DFT results

When Rb3VCl7 in P4/mbm is calculated with r2SCAN+U+rVV10, the V–Cl nearest-neighbor distance is 2.30 angstrom and the Rb–Cl nearest-neighbor distance is 3.29 angstrom.

When TaW3Mo4 in Pmm2 is calculated with r2SCAN+D3(BJ)-ATM, the cell volume per atom is 16.1 Å3/atom.

When I4/mmm Rb2HgO2(001) on P21/c ZrO2(111) is calculated with r2SCAN+rVV10, the work of separation is 0.260 J m⁻², the closest atomic contact across the interface is 2.86 angstrom and the dipole potential step across the interface is -0.469 eV.

When La2CeBr6 in C2/m is calculated with r2SCAN+rVV10, the ΔEf is -1.97 eV atom⁻¹.

When MgFeO3 in Pnma is calculated with r2SCAN+U, the electric field gradient Vzz at Mg is -1.41 ×10²¹ V/m², the quadrupole asymmetry parameter for magnesium is 0.86, the magnitude of the Mg quadrupole coupling constant is 6.77 MHz, the highest-frequency Mg NQR line is 1.83 MHz, the electric field gradient Vzz at Fe is 1.44 ×10²¹ V/m² and the quadrupole asymmetry parameter for iron is 0.61.

When Ga2VO4 in Imma is calculated with r2SCAN+U+rVV10, the bulk modulus B0 is 204 GPa.

We ran r2SCAN+rVV10 on Pnma LaGaO3 (001) on top of P-4m2 CdZnTe2 (100) [zincblende (110)] and found that its work of separation is 0.72 J m⁻², its closest atomic contact across the interface is 1.95 angstrom and its dipole potential step across the interface is -0.62 eV.

We ran r2SCAN+rVV10 on I4/mmm Bi2O2Te (101) on top of R-3m RbHoS2 (11-20) and found that its work of separation is 0.70 J m⁻² and its closest atomic contact across the interface is 2.23 angstrom.

When Fm-3m Co (111) on top of Pm-3m NdZn (111) is calculated with r2SCAN+rVV10, the work of separation is 3.01 J m⁻², the closest atomic contact across the interface is 2.48 angstrom and the contact potential across the interface is 1.23 eV.

We ran r2SCAN+rVV10 on FrCmTe2 in P6_3/mmc and found that its splitting between the top valence band and the next same-spin band is 0.00 eV.

We ran r2SCAN + SOC on hole transport in Sr3W2O9 in R-3c and found that its Seebeck coefficient (1e+18 cm⁻³ doping, 900 K) is 758 μV/K, its Seebeck coefficient (1e+19 cm⁻³ doping, 900 K) is 560 μV/K, its Seebeck coefficient (1e+20 cm⁻³ doping, 900 K) is 362 μV/K and its Seebeck coefficient (1e+21 cm⁻³ doping, 900 K) is 168 μV/K.

We ran r2SCAN + SOC on pyrochlore Nd2Pt2O7 (remark: The undoped crystal's own electrons and holes change the coefficient by 10 μV/K or more up to 10¹⁸ per cm³ at 900 K, and the second set's often at heavier doping and lower temperature too. Those values hang on the gap, and on giving electrons and holes the same relaxation time. r2SCAN usually makes a gap too narrow. In the DFT code and without spin-orbit coupling, HSE06 gives these bands a gap of 2.67 eV; The holes are so heavy that they may hop rather than move in bands, which the calculation assumes) and found that its S_undoped(900 K) with DOS scattering is -720 μV/K.